LDA predicts that Co2Sb [P4/nmm, tetragonal] (remark: another spin order may be lower) has a total spin moment of 1.24 μB/formula unit.
r²SCAN gives PdRhMgH5 [P4mm, tetragonal] a magnetic moment of 0.00 μB/formula unit.
r²SCAN+rVV10 predicts that In3AsS6 [Cm] has a net moment of 0.00 μB/formula unit.
r²SCAN predicts that MgZnO2 [I41/amd] has a magnetic moment of 0.00 μB per formula unit.
r²SCAN gives Fe2TlTe2 [Cmmm, orthorhombic] a magnetic moment of 0.00 μB per formula unit.
r²SCAN+rVV10 predicts that Zn2TeS [Cm, monoclinic] has a total spin moment of 0.00 μB/formula unit.
HSE gives Ca4CN4 [P-1, triclinic] a total spin moment of 0.00 μB/formula unit.
r²SCAN predicts that K2HfSi3O9·H2O [P212121] has a magnetic moment of 0.00 μB/formula unit.
r²SCAN predicts that ZrGdP [I4/mmm, tetragonal] has a net moment of 0.00 μB/formula unit.
r²SCAN+rVV10 gives NbPo2 [C2/m] a net magnetic moment of 0.00 μB/formula unit.
r²SCAN gives In2LuF9 [C2/c, monoclinic] a total magnetic moment of 0.00 μB per formula unit.
r²SCAN gives Mn12Ti [P-4m2, tetragonal] a magnetic moment per formula unit of 1.77 μB.
r²SCAN+rVV10 gives Ni2SbP [Pmmn, orthorhombic] a total magnetic moment per formula unit of 0.00 Bohr magnetons.
r²SCAN gives CoTc2 [Cmcm, orthorhombic] a magnetic moment per formula unit of 0.00 μB.
MVS predicts that Ga2LuCeO6 [R32, rhombohedral] (remark: another spin order may be lower) has a net magnetic moment of 1.0 μB/formula unit.
r²SCAN predicts that BaTeS3 [Pnma, orthorhombic] has a total magnetic moment per formula unit of 0.00 μB.
r²SCAN gives WSrRaO5 [Pnma, orthorhombic] a magnetic moment of 0.00 μB per formula unit.
r²SCAN+rVV10 gives TiO2-II [Pbcn, orthorhombic] a net moment per formula unit of 0.00 μB.
GGA-PBEsol predicts that PtMnO4 [I41md, tetragonal] (remark: not the ground state) has a total magnetic moment of 2.97 μB/formula unit.
HSE gives Th3Si2 [P4/mbm, tetragonal] a magnetic moment of 0.00 μB/formula unit.
r²SCAN gives FeTi4B6 [Cmmm, orthorhombic] (remark: the magnetic order is undecided) a magnetic moment of 0.6 μB/formula unit.
r²SCAN+rVV10 gives MgGaAt5 [P-3m1] a total spin moment of 0.00 μB/formula unit.
r²SCAN+U+rVV10 predicts that VAuCl6 [Cmcm, orthorhombic] has a net moment per formula unit of 0.00 μB.
GGA-PBE predicts that KNi5TlS2 [P4/mmm] has a magnetic moment per formula unit of 0.00 μB.
r²SCAN predicts that FeTc2Ge5 [P-4n2, tetragonal] has a net moment per formula unit of 0.00 μB.
r²SCAN gives hexagonal Laves phase Ir2Mg a net moment per formula unit of 0.00 μB.
r²SCAN gives Li2Rb3I5 [Pnma, orthorhombic] a total magnetic moment of 0.00 μB/formula unit.
r²SCAN+U predicts that NiMgY2O6 [R-3, rhombohedral] has a magnetic moment per formula unit of 0.00 μB.
GGA-PBE predicts that Cs5NaS2 [I4/mcm] has a total magnetic moment of 0.00 μB per formula unit.
r²SCAN gives Pd2In [Pnma] a total magnetic moment per formula unit of 0.00 Bohr magnetons.
r²SCAN+U gives ZnFe5O8 [P2221] a net moment of 4.00 μB/formula unit.
GGA-PBEsol gives L12 NbRu3 [Pm-3m] a net magnetic moment of 0.00 μB/formula unit.